| Crystal | Symmetry | Case | Method | Remark | Result |
|---|---|---|---|---|---|
| CaNbF6 | No. 12 | - | r2SCAN | - | Curie transition temperature 0.85 K; mean-field ordering temperature 1.2 K; Weiss temperature 1.2 K; magnon energy bandwidth 1.1 meV; spin wave stiffness D 2.6 meV Å²; exchange stiffness constant 0.01 pJ/m |
| Chevrel-phase YMo6S8 | No. 148 | Y(Mo)^{0}, 30-atom supercell, elemental reference states | HSE06 | doubtful: it includes the strain energy of another functional's geometry | formation energy E_f -0.63 eV |
| S | No. 136 | at 4 GPa | LDA | doubtful | DOS within ~0.2 eV of EF 0.536 states/eV per atom; average vF 5.126 10⁵ m/s |
| Cu6Hg3Sb4S12 | No. 146 | - | r2SCAN | - | calculated VBM–CBM gap 0.43 eV |